Simulation summary

[self-consistent phonons (a learned potential corrected by r2SCAN, on DFT's structure as the potential relaxed it when warm)] Cr3Si-type Nb₃Al, temperature: 77: SCPH phonon entropy Sph(77 K) from an ML potential with an r²SCAN correction = 32.0 J/(mol K)